Computed values

Crystal; Symmetry; Functional; Cell volume (Z = 2) [Å³]
C12H5Cl2F4Hg2NO2; P21; r2SCAN+rVV10; 724.6